When InZnPTe (No. 160) is calculated with HSE06, the volume of the conventional unit cell (hexagonal axes) is 327.0 Å³ and the number of formula units Z is 3. We ran HSE06 on GaNiSrGe₂ (No. 107) and found that its volume of the conventional unit cell (10 atoms) is 191.1 Å³. We ran PBEsol on ordered Hf₂CSi₀.₅Ge₀.₅ (No. 187) and found that its volume of the conventional unit cell is 122.6 Å³ and its number of atoms in the cell is 8. We ran PBEsol on Y2LuGaN (P4/mmm) and found that its volume of the conventional unit cell is 100.3 Å³ and its number of formula units Z is 1. When Ca₆SiGeO₂ (No. 44) is calculated with SevenNet-l3i5 (machine-learned potential), the volume of the conventional unit cell is 425.1 Å³ and the number of formula units Z is 2. We ran r²SCAN on TmPdZn (Pnma) and found that its volume of the conventional unit cell is 223.4 Å³ and its number of atoms in the cell is 12. We ran r²SCAN+rVV10 on NaLiZnBr4 (I-4) and found that its volume of the conventional unit cell is 379.3 Å³ and its number of atoms in the cell is 14. When Ni₂Co₂Fe (No. 139) is calculated with EAM (force field), the volume of the conventional unit cell is 111.2 Å³ and the number of formula units Z is 2. We ran PBEsol on Li₅Cl₄F (No. 166) and found that its volume of the conventional unit cell (hexagonal axes) is 437.1 Å³ and its number of formula units Z is 3. We ran PBEsol on Ta3V (P2/m) and found that its volume of the conventional unit cell is 66.45 Å³ and its number of formula units Z is 1. When defect chalcopyrite Al₂HgS₄ is calculated with r²SCAN, the volume of the conventional unit cell (Z = 2) is 318.8 Å³. We ran r²SCAN on GaV₂Ge₂ (No. 64) and found that its volume of the conventional unit cell (40 atoms) is 599.6 Å³ and its volume per atom is 14.99 Å³. We ran optB88-vdW on B2 YZn (Pm-3m) and found that its volume of the conventional unit cell (Z = 1) is 45.11 Å³ and its volume per atom is 22.55 Å³. We ran PBEsol on CdMgRbCsSb₂ (No. 25) and found that its volume of the conventional unit cell is 204.9 Å³, its number of formula units Z is 1 and its volume per atom is 34.15 Å³. When silver ditungstate (No. 2) is calculated with HSE06, the volume of the conventional unit cell (Z = 2) is 327.6 Å³. We ran HSE06 on lithium (No. 139) and found that its volume of the conventional unit cell (2 atoms) is 41.33 Å³ and its volume per atom is 20.66 Å³.